Computed values

- cubic perovskite CdCsF3 in Pm-3m, #221: r2SCAN ρ 5.58 g/cc, ΔE vs. competing phases -22 meV atom⁻¹ [experimental value: density = 5.639 g/cm³ (perovskite (cubic), 298 K, X-ray)]
- tetragonal Co5TiSi2 in P4/mmm, #123: r2SCAN ρ 7.41 g/cc, ΔE vs. competing phases 24 meV atom⁻¹, atomisation energy per atom 5.15 eV atom⁻¹, DOS at EF 0.40 per eV per atom
- rhombohedral Au4Zr8C3 in R-3m, #166: r2SCAN ρ 9.41 g/cc, atomisation energy per atom 6.10 eV atom⁻¹, DOS at EF 0.67 per eV per atom
- orthorhombic RuRbTeO6 in Imma, #74: r2SCAN ρ 5.25 g/cc, ΔE vs. competing phases -16 meV atom⁻¹, atomisation energy per atom 4.23 eV atom⁻¹